Calculated properties

Within DFT (r2SCAN), Pd3Se2 (space group Cmcm) is found to have a conventional cell volume (20 atoms) of 344.6 Å³ and a volume per atom of 17.23 Å³.

Hf6Ir7Al16 (space group Fm-3m) was studied in DFT (r2SCAN), where its cell volume V (Z = 4) equals 1832 Å³ and its volume per atom equals 15.79 Å³.

Within LAK, InGaAlN3 (space group P3m1) is found to have a unit cell volume of 76.62 Å³ and a number of atoms in the cell of 6.

InSn5 (space group Cmmm) was studied in BEEF-vdW, where its unit cell volume equals 345.7 Å³ and its number of formula units Z equals 2.

WNi2Ir (space group Pmn21) was studied in DFT (r2SCAN), where its conventional cell volume (8 atoms) equals 101.1 Å³.

LiGe (space group I41/amd) was studied in DFT (r2SCAN), where its unit cell volume equals 628.4 Å³, its number of formula units Z equals 20 and its volume per atom equals 15.71 Å³.

TaCr2B4 (space group Immm) was studied in DFT (r2SCAN), where its unit-cell volume (14 atoms) equals 125.2 Å³.

Within DFT-PBEsol, TaNbC2 (space group P-6m2) is found to have a cell volume (4 atoms) of 45.26 Å³ and a volume per atom of 11.32 Å³.

NiAs-type TiSe (space group P63/mmc) was studied in HISS, where its conventional cell volume equals 65.99 Å³ and its number of atoms in the cell equals 4.

Sr2NiH4 (space group C2/m) was studied in DFT (r2SCAN), where its cell volume equals 427.0 Å³ and its number of formula units Z equals 4.

half-Heusler ZrIrAs (space group F-43m) was studied in DFT (r2SCAN), where its cell volume (Z = 4) equals 229.9 Å³.

Within SevenNet-l3i5 (machine-learned potential), CdS (space group Cm) is found to have a cell volume V (Z = 8) of 419.5 Å³.

MgGa2SiAs4 (space group Fmm2) was studied in SG4, where its cell volume V equals 733.7 Å³ and its number of atoms in the cell equals 32.

Within DFT (r2SCAN), MgMn4Ge3 (space group P63/mmc) is found to have a unit cell volume (48 atoms) of 731.0 Å³ and a volume per atom of 15.23 Å³.

LaMnCoGe2 (space group I-4m2) was studied in PET-OMat-S (machine-learned potential) (remark: not the ground state), where its cell volume (Z = 2) equals 180.3 Å³.

HfNbC2 (space group P-6m2) was studied in DFT-PBEsol, where its conventional cell volume (4 atoms) equals 48.05 Å³.